compound  space group  functional  result
Ca2Cu2Cr2TeS5  #6  SCAN+rVV10  magnetic moment 0.50 μB/atom
SiBPN4  R3  r2SCAN  electronic permittivity 3.56; ionic permittivity 2.83; refractive index 1.89; birefringence 0.017; reflectance below the gap 0.094; electronic polarisability 9.01 Å³ per formula unit